[r²SCAN] SmBe2Si2 in I4/mmm, tetragonal (remark: 4f moments left out): total spin moment = 0.00 μB/formula unit
[r2SCAN+rVV10] AgInTe2 in P-4m2: total spin moment = 0.00 μB/formula unit
[r²SCAN] Cs2CaCu3F12 in R-3m: total spin moment = 1.52 μB/formula unit
[r2SCAN+rVV10] ThOs2P2 in P3221: total spin moment = 0.00 μB/formula unit
[r²SCAN] FeRh2Co in I-4m2, tetragonal: total spin moment = 6.18 μB/formula unit
[r²SCAN] La4CoBi in C2/m, monoclinic: total spin moment = 0.00 μB/formula unit
[r2SCAN+rVV10] CaICl3 in P2/m, monoclinic: total spin moment = 0.00 μB/formula unit
[PBE] CoAg3 in P-6m2, hexagonal (remark: another spin order may be lower): total spin moment = 1.79 μB/formula unit
[r²SCAN] Pd8Zn7 in Immm, orthorhombic: total spin moment = 0.00 μB/formula unit
[WC] Ti2Nb3VN6 in Cm: total spin moment = 0.42 μB/formula unit
[r²SCAN] ScW2Mo in F-43m: total spin moment = 0.00 μB/formula unit
[r²SCAN] Gd2CuO4 in I4/mmm, tetragonal (remark: other calculations of this phase find no net moment): total spin moment = 14.05 μB/formula unit
[PBEsol+SOC] CuSiO3 in R-3, rhombohedral (remark: other calculations of this phase find no net moment): total spin moment = 1.00 μB/formula unit
[r²SCAN] Y2Mn3FeGe4 in C222, orthorhombic (remark: another spin order may be lower): total spin moment = 9.28 μB/formula unit
[B3PW91] ErNbAl4 in F-43m, cubic (remark: another spin order may be lower): total spin moment = 3.0 μB/formula unit
[PBE] La2CuZn5 in Amm2, orthorhombic: total spin moment = 0.00 μB/formula unit
[r²SCAN] CrAu14Sb in Amm2, orthorhombic: total spin moment = 0.00 μB/formula unit
[OFR2] Pd3PtSb4 in P2/m, monoclinic: total spin moment = 0.00 μB/formula unit
[r2SCAN+rVV10] CdZr2N2Cl4 in P63mc: total spin moment = 0.00 μB/formula unit
[r²SCAN] PtNi7 in P-6m2 (remark: another spin order may be lower): total spin moment = 5.58 μB/formula unit
[PBEsol] Nb2RuFe in P4/mmm, tetragonal (remark: another spin order may be lower): total spin moment = 1.42 μB/formula unit
[rev-vdW-DF2] TiTa4Mo3Te in P4/nmm, tetragonal: total spin moment = 0.00 μB/formula unit
[PBE+U] CdZnV2O7 in Ima2, orthorhombic: total spin moment = 0.00 μB/formula unit
[r2SCAN+rVV10] ZnBe2Se3 in Fdd2, orthorhombic: total spin moment = 0.00 μB/formula unit
[r2SCANh] TlAg7Cd4Ge4S16 in P1, triclinic: total spin moment = 0.00 μB/formula unit
[PBEsol] Mn3FeCo4 in Pmm2 (remark: doubtful; another spin order may be lower): total spin moment = 1.61 μB/formula unit
[r2SCAN+rVV10] KLiS in P4/nmm, tetragonal: total spin moment = 0.00 μB/formula unit
[r2SCAN+rVV10] MnFeRhCl6 in P21212, orthorhombic: total spin moment = 0.00 μB/formula unit
[v2-sregTM] FeCoPd2 in P3m1 (remark: another spin order may be lower): total spin moment = 5.26 μB/formula unit
[r²SCAN] LaMn2Al5 in I4/mmm, tetragonal: total spin moment = 0.00 μB/formula unit
[r²SCAN] Li2BaMg10 in Fmmm, orthorhombic: total spin moment = 0.00 μB/formula unit
[r²SCAN] Sr3Ga3N5 in P-1, triclinic: total spin moment = 0.00 μB/formula unit